Computed values

1. β-FeP4 (space group C2/c, No. 15): r2SCAN with spin–orbit coupling r²SCAN energy gap with spin-orbit interaction 1.09 eV [measured: FeP4 (monoclinic, P21/c): band gap 0.32 eV (300 K, thermal gap, twice the resistivity activation energy, resistivity vs temperature)]
2. RbNa(O2)2 (space group P-1): DFT (r2SCAN) electron effective mass m* 5.10 m0
3. MgTiGa6 (space group P4/mmm, No. 123): DFT (r2SCAN) density of states within about 0.2 eV of the Fermi energy 0.359 states/eV per atom
4. Sc4La3GaO12 (space group P-1, No. 2): MACE-MPA-0 (machine-learned potential) modulus of rigidity (Hill average) 42.86 GPa, aggregate Young's modulus Y (VRH) 115.1 GPa, Hill-averaged Poisson ratio 0.343, longitudinal wave velocity of the polycrystalline aggregate 5.928 km/s, isotropic aggregate VS 2.900 km/s, Debye temperature derived from elastic moduli 402.6 K